DFT (PBEsol) run on Hf4GaSi (I422) finished: volume of the unit cell = 223.8 Å³, number of formula units Z = 2